Zr₂Sn₂S₇Se (space group Pm) by rVV10 → unit cell volume 287.9 Å³, number of atoms in the cell 12
V₂CuCS₂ (space group P3m1) by HSE12s → unit cell volume 75.02 Å³, number of formula units Z 1
TlF3 (space group Pnma) by PBEsol → unit cell volume 201.2 Å³, number of formula units Z 4
Cd₅S₂Te₃ (space group I-4m2) by PBEsol → unit cell volume 601.3 Å³, number of formula units Z 2